First-principles data

CrSnO2 [R-3m] / r2SCAN+U / charge-current spin polarization Pj -1 %
SnRh2Ba [R-3m, no. 166], uniaxial strain ε = +0.75% along [0001] / r2SCAN meta-GGA / electronic density of states near the Fermi level (within about 0.2 eV) 0.677 states/eV per atom / average Fermi velocity 4.469 10⁵ m/s / E_strain 0.336 meV/atom / axial stress under uniaxial loading (tensile positive) 0.620 GPa
Mn2CaRb3Br9 [P-3m1, no. 164] / HSE06 hybrid DFT / calculated bandgap energy 4.9 eV
OsZrSr2O6 [C2/m, no. 12] / r2SCAN meta-GGA / spontaneous magnetization 0.18 T / spin polarization at the Fermi level -100 %
TlIn11Hf2B14O42 [R-3, no. 148] / r2SCAN meta-GGA / G-modulus 61 GPa / Young's modulus of elasticity 159 GPa
Cd2SbAs2Cl [C2/c, no. 15] / HSE06 hybrid DFT / calculated bandgap energy 1.7 eV
C34H44 [P-1, no. 2], under 3 GPa / DFT-LDA / average electron effective mass 2.40 mₑ
GaMg2CuS4 [I-4, no. 82] / the Wannier-Mott model (on r2SCAN's masses and permittivity) (remark: by the Wannier-Mott model) / calculated exciton binding energy Eb accounted for in the optical band gap 0.11 eV
scheelite SrWO4 [I41/a], Mn substituting for W, 1 in 8 / DFT (PBEsol) (remark: doubtful) / calculated max. energy gap near EF 1.749 eV
MnFr3Br5 [I4/mcm, no. 140] / r2SCAN+U+rVV10 / distance to the convex hull 16 meV/atom / density ρ 5.15 g cm⁻³ / E_form (SOC) -1.768 eV per atom
Rb4K2Fe2O5 [C2/m] / r2SCAN+U / average electron effective mass 0.56 mₑ
C20H15I2NO [P-1, no. 2] / r2SCAN+rVV10 / N quadrupolar coupling constant CQ (absolute value) 4.36 MHz / highest N NQR frequency 3.34 MHz
BeAl2GeN4 [Pmn21] / r2SCAN meta-GGA / net magnetization 0.0 Bohr magnetons per atom
Mn3Ni [Pmmn] / r2SCAN meta-GGA / manganese 3d density of states at the Fermi energy per eV per manganese atom 0.22 / nickel 3d density of states at the Fermi energy per eV per nickel atom 0.16
ZnBiNaCl6 [P-31c, no. 163] / r2SCAN+rVV10 / chlorine 3p band centre (filled states only, valence band top at zero) -1.67 eV
Si (100)/RuP2 (101) / r2SCAN+rVV10 / work of interfacial separation 2.66 J m-2 / shortest nearest-neighbor distance across the interface 2.19 Å / interface dipole -0.105 eV
Rb3HS [P-1] / r2SCAN+rVV10 / average electron effective mass 1.10 mₑ
HfSeS [P3m1, no. 156], 600 K / r2SCAN+rVV10 / lattice thermal conductivity κL of an individual 100 nm crystallite along the a axis 4.4 W/m-K / phonon thermal conductivity in the b direction inside one 100 nm grain 4.4 W/m-K / intragrain lattice thermal conductivity along c for a grain size of 100 nm 0.63 W/m-K
SnRu6Hf5 [Immm, no. 71] / r2SCAN meta-GGA / mean Bader basin volume V_Bader of Hf 12.6 Å^3 / mean Bader basin volume V_Bader of Ru 20.2 Å^3 / mean Bader basin volume V_Bader of Sn 17.1 Å^3
Cu8Ge2Si [Immm, no. 71] / r2SCAN meta-GGA / Bader partial charge averaged over Cu sites 0.03 e / Bader partial charge averaged over Ge sites -0.16 e / Bader partial charge averaged over Si sites 0.07 e
Al8Pd4Sr [I4/mmm, no. 139] / r2SCAN meta-GGA / λ_dip (reflectance) 460 nm / reflectivity at the bottom of the spectral dip 50 %
GaInAsP [P-4m2, no. 115], uniaxial strain ε = -0.75% along [001] / r2SCAN meta-GGA / volume per atom 24 Å³ per atom
In2Ag [I41/amd, no. 141] / r2SCAN meta-GGA / interband part of Im ε(ω) at a photon energy of 0.5 eV 132 / interband part of Im ε(ω) at a photon energy of 0.75 eV 84 / interband part of Im ε(ω) at a photon energy of 1 eV 65 / interband part of Im ε(ω) at a photon energy of 1.25 eV 45 / interband part of Im ε(ω) at a photon energy of 1.5 eV 36 / interband part of Im ε(ω) at a photon energy of 2 eV 18
AlOCl [Pmmn] / r2SCAN and r2SCAN+rVV10 / high-frequency dielectric constant 2.93 / ε0 − ε∞ 3.47 / n 1.71 / birefringence magnitude 0.124 / optical reflectivity at photon energies below Eg 0.069 / high-frequency polarizability α∞ 4.13 Å³ per formula unit